We ran r2SCAN on Al1 Sb1 (biaxial ε_∥ = +4.5%, (001) plane) and found that its calculated band-gap energy is 0.9 eV. As measured, unstrained Al1 Sb1 (F-43m) has a band gap of 1.58 eV (indirect).
We ran r2SCAN+rVV10 on triclinic Bi2 Ca1 Na2 O5 in #1 and found that its net spin moment is 0.0 Bohr magnetons per atom.